Hole carriers in chalcopyrite As2MgSi was studied in r2SCAN + spin-orbit coupling, where its highest power factor over relaxation time (with a coefficient of at least 100 microvolt per K, 300 K) equals 10 ×10¹⁰ W/(m K² s).